When LaPdGa3 (Cmcm, orthorhombic) is calculated with r2SCAN, the occupation n_5d per La atom is 2.1, the centroid of the occupied La 5d PDOS (E_F = 0) is -2.50 eV, the occupation n_4f per La atom is 0.2, the centroid of the occupied La 4f PDOS (E_F = 0) is -1.74 eV, the occupation n_4d per Pd atom is 9.2 and the centroid of the occupied Pd 4d PDOS (E_F = 0) is -3.55 eV.
When the (110) surface of Bi3PtO7 (C2221) (ending in 2 Bi over 2 O) is calculated with r2SCAN, the azimuthally averaged tensile surface stress is 1.1 N/m.
When Tl3DyBi2S6 (C2/m, monoclinic) is calculated with r2SCAN+rVV10 shifted to the HSE06 gap, the refractive index in the long-wavelength limit is 3.16, the high-frequency dielectric constant is 9.97, the index of refraction at 589 nm is 3.79, the Δn(λ → ∞) is 0.043, the birefringence (λ = 589 nm) is 0.041 and the threshold energy for direct absorption of 1 per micrometer is 2.13 eV.
When TaVHgC (P-3m1) is calculated with r2SCAN, the formation energy per atom is -0.40 eV atom⁻¹.
We ran r2SCAN+rVV10 shifted to the HSE06 gap on Sc(NH3)Br3 (P-1, triclinic) and found that its refractive index in the long-wavelength limit is 1.86, its high-frequency dielectric constant is 3.46, its index of refraction at 589 nm is 1.91, its Δn(λ → ∞) is 0.062, its birefringence (λ = 589 nm) is 0.071 and its Abbe value is 23.
When Nb4B2SnGe (P-6m2, hexagonal) is calculated with r2SCAN-L, the average DOS within approximately ±0.2 eV of the Fermi level is 0.506 states/eV per atom.
When Y2Pd5Au (I4/mmm, tetragonal) is calculated with r2SCAN, the C_abs/V of a small sphere in water (400–700 nm) is 9.6 μm²/μm³ and the C_abs/V of a small sphere in water (700–1350 nm) is 2.8 μm²/μm³.
We ran r2SCAN+U on Na2Fe3(PO4)3 (C2/c) and found that its ratio of bulk to shear moduli (K/G) is 2.91, its longitudinal elastic wave velocity (v_l) is 6.72 km/s, its speed of sound (transverse waves) is 3.26 km/s, its Debye velocity is 3.67 km/s, its θ_Debye is 491 K and its κ_min is 1.5 W/m·K.
When ZnWN2 (P63mc) is calculated with r2SCAN, the root mean square atomic displacement (Zn, ∥ c, 298 K) is 0.050 Å, the rms thermal displacement of Zn atoms normal to the c axis at 298 K is 0.093 Å, the root mean square atomic displacement (W, ∥ c, 298 K) is 0.041 Å, the rms thermal displacement of W atoms normal to the c axis at 298 K is 0.040 Å, the root mean square atomic displacement (N, ∥ c, 298 K) is 0.055 Å and the rms thermal displacement of N atoms normal to the c axis at 298 K is 0.059 Å.
We ran PBEsol on In2GaAs2Sb (P-3m1) (+2.25% shear strain between [0001] and [1-100]) and found that its average DOS within approximately ±0.2 eV of the Fermi level is 0.471 states/eV per atom, its E_strained − E_unstrained is 1.169 meV atom⁻¹ and its shear component of the stress tensor is 0.803 GPa.
When Mg on Y's site in X2-Y2SiO5 (C2/c) (site 8f at 0.14 0.12 0.84) is calculated with r2SCAN with HSE06 band edges (remark: further charges may be stable), the zero-phonon line energy E_ZPL for capture of an electron by the defect with charge 0 is 4.84 eV, the Franck–Condon relaxation energy on electron trapping by the 0 charge state is 1.50 eV, the mean phonon energy of the q → q − 1 electron-capture transition with q = 0 is 50 meV, the lower-bound Huang-Rhys factor for capture of an electron by the defect with charge 0 is 29.8, the classical barrier for electron capture by multiphonon emission at a center of charge 0 is 1.85 eV and the emission maximum assuming radiative electron capture by a center of charge 0 is 3.34 eV.
We ran r2SCAN + SOC on n-type carriers in PbZrO3 (Cm, monoclinic) and found that its peak relaxation-time-normalized power factor at 600 K with S at least 100 μV K⁻¹ in absolute value is 7.5 ×10¹⁰ W/(m K² s) and its peak relaxation-time-normalized power factor at 900 K with S at least 100 μV K⁻¹ in absolute value is 15 ×10¹⁰ W/(m K² s).
When Fm-3m ZrN(100) on Pm-3m LaSn3(100) is calculated with r2SCAN+rVV10, the work of separation is 2.07 J/m2, the shortest interatomic distance across the interface is 2.37 Å and the V_CPD is -1.11 eV.
When Y2PdAg6 (C2/m) is calculated with r2SCAN, the ħω_p is 4.43 eV, the root-mean-square Fermi velocity is 6.29 ×10⁵ m/s, the resistivity–mean free path product (ρλ) is 16.6 ×10⁻¹⁶ Ω m², the minimum unscreened plasma frequency is 4.10 eV, the maximum plasma frequency is 4.64 eV and the resistivity × MFP along the best axis is 15.8 ×10⁻¹⁶ Ω m².
When LaAgSn2Te4 (P2/m, monoclinic) is calculated with r2SCAN+rVV10, the elastic stiffness constant C11 is 68.1 GPa, the elastic stiffness constant C12 is 28.9 GPa, the elastic stiffness constant C13 is 41.7 GPa, the elastic stiffness constant C22 is 74.4 GPa, the elastic stiffness constant C23 is 39.4 GPa and the elastic stiffness constant C33 is 71.6 GPa.
We ran HSE06+D3(BJ) on Ta2ReS4Se2 (P3m1, trigonal) (remark: doubtful) and found that its volume is 18.9 Å3/atom.